Au2Ge2Bi in I4/mmm
functional: r²SCAN
volume of the conventional unit cell (10 atoms): 213.0 Å³